r²SCAN+rVV10 gives CsRbMoSe4 [P21/m] a computed direct gap Eg^dir of 1.47 eV. AMSET without the carriers' screening of phonons (r²SCAN's bands fitted to HSE06's, with spin-orbit coupling) gives Bi2TeS2 [R3m] (temperature: 900, bands: hse06, carriers: holes, doping: 19) a hole mobility at 900 K (AMSET) of 6 cm2/V·s, an AMSET hole mobility along the second-best axis at 900 K of 7 cm2/V·s, a polar optical phonon (POP) fraction of intrinsic hole scattering at 900 K of 89 %, an intrinsic hole–polar-phonon scattering rate at 900 K of 297.7 per ps, a μp from AMSET at 900 K and 10¹⁹ holes/cm³ of 6 cm2/V·s and an AMSET-predicted p-type electrical conductivity at a carrier density of 10¹⁹ cm⁻³ and T = 900 K of 24 S/cm. r2SCAN gives a (10-1) slab of monoclinic Zr2CoP [P21/m] a surface energy of 1.56 J/m². PBEsol gives CsPSSe2 [Immm] a V/N of 31.8 A^3/atom. r2SCAN predicts that monoclinic Al2(HPO3)3·4H2O [P21] has a closest H–O contact distance of 0.97 Å, a closest H–P contact distance of 1.39 Å, a closest P–O contact distance of 1.52 Å and a closest Al–O contact distance of 1.84 Å. r2SCAN gives tetragonal Ba6MgGa [I4/mmm] a density of 3.66 g/cm3. r2SCAN gives Pt2MnGa [P4/mmm] a density of states at the Fermi level with spin-orbit coupling of 0.20 per eV per atom. PBEsol+DMFT predicts that tetragonal Ta2W2Co [I4/mmm] (at the lattice parameters of Ta2W2Ru) has a largest lasting magnetic moment of any d shell in the paramagnetic regime of 0.851 μB, a maximum instantaneous local moment of a d shell of 1.618 μB and a mass enhancement factor of 1.813. r²SCAN+rVV10 predicts that Zr3Te2 [I4/mmm] has a computed E_gap with SO coupling of 0.00 eV. r²SCAN+rVV10 gives monoclinic ordered ZrTe0.5S1.5 [C2/m] (T/K = 600) a median free path ℓ of the phonons that carry heat of 27 nm, a median vg of heat-carrying phonons of 2.6 km s⁻¹ and a median relaxation time of heat-carrying phonons of 11 ps. r²SCAN+U+rVV10 gives monoclinic Fe2NbBr8 [C2/m] a closest Fe–Br contact distance of 2.33 Å and a closest Nb–Br contact distance of 2.59 Å. r²SCAN+rVV10 predicts that trigonal Fr3Br2Cl [P-3m1] has a conduction-band effective mass of 0.35 m_e. r²SCAN+rVV10 predicts that rock-salt LuTe [Fm-3m] (remark: metallic, and in good metals electrons carry most of the heat) has a ratio of bulk modulus to shear modulus of 3.09, a vl of 3.39 km s⁻¹, a S-wave velocity VS of 1.61 km s⁻¹, an average sound speed v_avg of 1.82 km s⁻¹, a Debye temperature TD of 180 K and a minimum lattice thermal conductivity κ_min of 0.41 W/(m K). r²SCAN with HSE06 band edges predicts that interstitial S in KBi2CuS4 [Cmc21] (in the growth that favours it most) (remark: further charges may be stable) has an E_form (EF at midgap) of 1.23 eV. r²SCAN+rVV10 gives Ba2GdGaS5 [P-1] a ΔE_hull of 0.0 meV per atom, an energy of cohesion of 5.09 eV/atom and a density of 4.64 g/cm3. r2SCAN predicts that monoclinic La4RuAg2 [C2/m] has an E_form of -0.24 eV/atom.